Computed values

[LAK] BaSrScSbO6 (R3): unit cell volume (hexagonal axes, Z = 3) = 414.1 Å³
[vdW-DF2] TlCrO2Cl2 (Pmm2): unit cell volume (Z = 1) = 118.7 Å³, volume per atom = 19.78 Å³
[r²SCAN+U] Fe₃Sr₅F₁₉ (Cc, monoclinic): unit cell volume = 1497 Å³, number of atoms in the cell = 108, volume per atom = 13.86 Å³
[r2SCAN] Zr₃ScC₃O (P4/mmm, tetragonal): unit cell volume (Z = 1) = 101.1 Å³